Computed values

orthorhombic CeHf$_2$N$_4$ [Cmcm] was studied in r2SCAN meta-GGA, where its energy above hull equals 4 meV/atom, its cohesive energy equals 6.95 eV/atom, its states at Fermi level equals 0.013 per eV per atom, its unenhanced Sommerfeld coefficient equals 0.21 mJ/(mol K²), its density equals 10.19 g/cm³ and its formation energy with spin-orbit coupling equals -1.824 eV/atom. Within r2SCAN+rVV10, monoclinic Nb$_2$PtSe$_2$S$_4$ [C2/m] is found to have an energy above hull of 44 meV/atom, a cohesive energy of 5.07 eV/atom, a states at Fermi level of 0.16 per eV per atom, an unenhanced Sommerfeld coefficient of 3.42 mJ/(mol K²), a density of 5.97 g/cm³ and a formation energy with spin-orbit coupling of -0.915 eV/atom.